Computed values

compound, space group, functional, remark, result, experimental value
half-Heusler HfNiSi, -, r2SCAN, -, density 9.27 g/cm^3; decomposition energy (negative if stable) 58 meV/atom, -
amorphous Sn21.1Mg7.5Si7.2O64.2, -, r2SCAN+rVV10, a learned potential made the glass, density 5.223 g/cm^3; Young's modulus 112.865 GPa; average number of nearest neighbors per cation 5.347; mean bond length 1.996 angstrom; energy of formation from the elements -2.178 eV/atom, -
CsGaNH, P3m1, r2SCAN, -, density 5.459 g/cm^3; average nearest-neighbor distance ⟨d_NN⟩ 2.043 angstrom; cell parameter a 3.389 angstrom; length of lattice vector c 6.657 angstrom; mean distance between the nitrogen site and the 3 closest atoms 2.044 angstrom, -
antifluorite beryllium carbide, -, r2SCAN, -, density 2.47 g/cm^3; decomposition energy (negative if stable) -289 meV/atom; crystal binding energy relative to isolated atoms 5.36 eV/atom, "density 2.44 g/cm³ (given as specific gravity), cohesive energy 5.12 eV per atom (cubic, atomization energy from thermochemical data at 298 K)"
amorphous Nb20.1Al11.8O68.1, -, r2SCAN+rVV10, a learned potential made the glass, density 4.109 g/cm^3; Young's modulus 93.533 GPa; average number of nearest neighbors per cation 5.193; mean bond length 1.910 angstrom; energy of formation from the elements -2.952 eV/atom, -
amorphous In29.7Zn8W2.4O59.8, -, r2SCAN+rVV10, a learned potential made the glass, density 6.842 g/cm^3; Young's modulus 102.292 GPa; average number of nearest neighbors per cation 5.399; mean bond length 2.120 angstrom; energy of formation from the elements -1.797 eV/atom, -
CdBe3S3Se, "Amm2, #38", r2SCAN, -, density 3.662 g/cm^3; average nearest-neighbor distance ⟨d_NN⟩ 2.213 angstrom; cell parameter a 3.626 angstrom; lattice parameter b 7.463 angstrom; length of lattice vector c 10.54 angstrom; mean distance between the beryllium site and the 4 closest atoms 2.206 angstrom, -
In17TcSe27 (indium technetium selenide), "P1, #1", r2SCAN+rVV10, -, density 5.91 g/cm^3; decomposition energy (negative if stable) 30 meV/atom; crystal binding energy relative to isolated atoms 3.41 eV/atom; DOS(E_F) 0.00 per eV per atom, -
Mg2CdZnSe4 (magnesium cadmium zinc selenide), "I-42m, #121", r2SCAN+rVV10, -, density 4.39 g/cm^3; decomposition energy (negative if stable) 20 meV/atom; crystal binding energy relative to isolated atoms 3.29 eV/atom, -
amorphous GeSiSeS (atomic ratio Ge:Si:Se:S = 14:20:50:16), -, r2SCAN+rVV10, a learned potential made the glass, density 3.246 g/cm^3; Young's modulus 14.7 GPa; average coordination number 2.66; mean bond length 2.291 angstrom; energy of formation from the elements -0.366 eV/atom, -
Ag3SiF8, "C222, #21", r2SCAN, elastically unstable, density 4.27 g/cm^3, -
V3Sn intermetallic, "Pm-3n, #223", r2SCAN, -, density 7.10 g/cm^3; decomposition energy (negative if stable) -17 meV/atom; crystal binding energy relative to isolated atoms 4.47 eV/atom; DOS(E_F) 0.18 per eV per atom, -
GeAsSe, "Pnna, #52", r2SCAN+rVV10, -, density 4.88 g/cm^3; decomposition energy (negative if stable) -23 meV/atom; crystal binding energy relative to isolated atoms 3.48 eV/atom, "density 5.03 g/cm³ (X-ray density, X-ray diffraction)"
amorphous GeAsSbTe (atomic ratio Ge:As:Sb:Te = 22:29:10:39), -, r2SCAN+rVV10, a learned potential made the glass, density 5.39 g/cm^3, -
amorphous GeSbTe (atomic ratio Ge:Sb:Te = 31:33:36), -, r2SCAN+rVV10, a learned potential made the glass, density 5.75 g/cm^3, -
Zn3SbI3, "Pmn2_1, #31", r2SCAN, -, density 4.82 g/cm^3; decomposition energy (negative if stable) 100 meV/atom; crystal binding energy relative to isolated atoms 1.91 eV/atom; DOS(E_F) 0.10 per eV per atom, -
Sc8Ti intermetallic, "I4/mmm, #139", r2SCAN, -, density 3.10 g/cm^3, -
Cu2CdGeSe2Te2, "Fmm2, #42", r2SCAN, -, density 5.827 g/cm^3; average nearest-neighbor distance ⟨d_NN⟩ 2.500 angstrom; cell parameter a 8.449 angstrom; lattice parameter b 8.494 angstrom; length of lattice vector c 11.52 angstrom; mean distance between the germanium site and the 4 closest atoms 2.524 angstrom, -
amorphous Si28.1Mg7.9O64, -, r2SCAN+rVV10, a learned potential made the glass, density 2.310 g/cm^3; Young's modulus 64.575 GPa; average number of nearest neighbors per cation 4.102; mean bond length 1.716 angstrom; energy of formation from the elements -2.941 eV/atom, -
Ti2VPt intermetallic, "Ama2, #40", r2SCAN, -, density 9.35 g/cm^3, -
InGa4P4Sb, "R3m, #160", r2SCAN, -, density 4.628 g/cm^3; average nearest-neighbor distance ⟨d_NN⟩ 2.392 angstrom; cell parameter a 4.014 angstrom; length of lattice vector c 49.31 angstrom; mean distance between the gallium site and the 4 closest atoms 2.434 angstrom, -
amorphous Ge49Te32Se19, -, r2SCAN+rVV10, a learned potential made the glass, density 5.271 g/cm^3; Young's modulus 29.215 GPa; average coordination number 2.997; mean bond length 2.631 angstrom; energy of formation from the elements -0.002 eV/atom, -
amorphous Sb21Se79, -, a learned potential, the network and its density may be an artifact of the potential, density 4.818 g/cm^3; number density (ρ_N) 32.984 atoms/nm³, -
rock-salt zirconium monoboride, "Fm-3m, #225", r2SCAN, -, density 5.72 g/cm^3; crystal binding energy relative to isolated atoms 6.38 eV/atom; DOS(E_F) 0.552 per eV per atom, density 6.5 g/cm³ (NaCl type)
SmPd5Cu4 intermetallic, "Cmmm, #65", r2SCAN, -, density 10.59 g/cm^3; decomposition energy (negative if stable) 31 meV/atom; DOS(E_F) 0.31 per eV per atom, -
Mn5CoPd3Pt intermetallic, "P4mm, #99", PBEsol, -, density 10.21 g/cm^3; average nearest-neighbor distance ⟨d_NN⟩ 2.605 angstrom; cell parameter a 2.912 angstrom; length of lattice vector c 16.25 angstrom; mean distance between the manganese site and the 12 closest atoms 2.716 angstrom, -
amorphous Si18.8Ge7.4Al5.7Ca3.5O64.5, -, r2SCAN+rVV10, a learned potential made the glass, density 2.760 g/cm^3; Young's modulus 65.9 GPa; average number of nearest neighbors per cation 4.30; mean bond length 1.794 angstrom; energy of formation from the elements -2.75 eV/atom, -
amorphous FeNbB (atomic ratio Fe:Nb:B = 69:8:23), -, r2SCAN, a learned potential made the glass, density 7.444 g/cm^3; average coordination number 12.08; mean bond length 2.486 angstrom; energy of formation from the elements 0.001 eV/atom, -
Sr24WSi7O8, "Pm, #6", r2SCAN+rVV10, -, density 4.22 g/cm^3; decomposition energy (negative if stable) 114 meV/atom; crystal binding energy relative to isolated atoms 4.16 eV/atom, -
MnCo5Ge2 (manganese cobalt germanide), "I4/mmm, #139", r2SCAN, -, density 8.77 g/cm^3; decomposition energy (negative if stable) 134 meV/atom; crystal binding energy relative to isolated atoms 4.36 eV/atom; DOS(E_F) 0.42 per eV per atom, -
amorphous Hf11.8Al10.1Ta7.4Zr4.4O66.2, -, r2SCAN+rVV10, a learned potential made the glass, density 7.112 g/cm^3; Young's modulus 128 GPa; average number of nearest neighbors per cation 5.77; mean bond length 2.013 angstrom; energy of formation from the elements -3.41 eV/atom, -
Ti5Al2C2N, "R-3m, #166", r2SCAN, -, density 4.28 g/cm^3; decomposition energy (negative if stable) 7 meV/atom; crystal binding energy relative to isolated atoms 6.10 eV/atom; DOS(E_F) 0.41 per eV per atom, -